Calculated properties

## tetragonal La2PdZn4Ga3 (No. 115)
r²SCAN results
ΔE_hull: 34 meV/atom
cohesive energy (E_coh): 3.23 eV per atom
total DOS at the Fermi energy: 0.39 per eV per atom
unenhanced Sommerfeld coefficient γ: 9.2 mJ/(mol K²)
mass per unit volume: 7.29 g cm⁻³

## tetragonal MgHf4In5 (No. 123)
r²SCAN results
ΔE_hull: 35 meV/atom
cohesive energy (E_coh): 4.14 eV per atom
total DOS at the Fermi energy: 0.46 per eV per atom
unenhanced Sommerfeld coefficient γ: 10.9 mJ/(mol K²)
mass per unit volume: 10.12 g cm⁻³
heat of formation with spin-orbit effects included: -0.222 eV per atom

## Sc2Rh3Al (P4/mmm)
r²SCAN results
ΔE_hull: 50 meV/atom
cohesive energy (E_coh): 5.74 eV per atom
total DOS at the Fermi energy: 0.26 per eV per atom
unenhanced Sommerfeld coefficient γ: 3.60 mJ/(mol K²)
mass per unit volume: 7.65 g cm⁻³

## Y2Ni3ZnGa4 (P-4m2)
r²SCAN results
ΔE_hull: 36 meV/atom
cohesive energy (E_coh): 4.08 eV per atom
total DOS at the Fermi energy: 0.58 per eV per atom
unenhanced Sommerfeld coefficient γ: 13.7 mJ/(mol K²)
mass per unit volume: 7.05 g cm⁻³

## orthorhombic Sr2Cu4Al5 (No. 69)
r²SCAN results
ΔE_hull: 91 meV/atom
cohesive energy (E_coh): 3.62 eV per atom
total DOS at the Fermi energy: 0.35 per eV per atom
unenhanced Sommerfeld coefficient γ: 9.1 mJ/(mol K²)
mass per unit volume: 4.48 g cm⁻³

## monoclinic Tl2Rh2USe6 (No. 12)
r²SCAN+rVV10 results
ΔE_hull: 36 meV/atom
cohesive energy (E_coh): 4.27 eV per atom
total DOS at the Fermi energy: 0.27 per eV per atom
unenhanced Sommerfeld coefficient γ: 6.9 mJ/(mol K²)
mass per unit volume: 7.89 g cm⁻³
heat of formation with spin-orbit effects included: -0.747 eV per atom

## CuAuGa2 (Imm2)
r²SCAN results
ΔE_hull: 111 meV/atom
cohesive energy (E_coh): 3.32 eV per atom
total DOS at the Fermi energy: 0.26 per eV per atom
unenhanced Sommerfeld coefficient γ: 2.40 mJ/(mol K²)
mass per unit volume: 10.35 g cm⁻³
heat of formation with spin-orbit effects included: -0.083 eV per atom

## tetragonal Ca3Ag2Au (No. 123)
r²SCAN results
ΔE_hull: 33 meV/atom
cohesive energy (E_coh): 3.03 eV per atom
total DOS at the Fermi energy: 0.78 per eV per atom
unenhanced Sommerfeld coefficient γ: 10.98 mJ/(mol K²)
mass per unit volume: 6.02 g cm⁻³
heat of formation with spin-orbit effects included: -0.464 eV per atom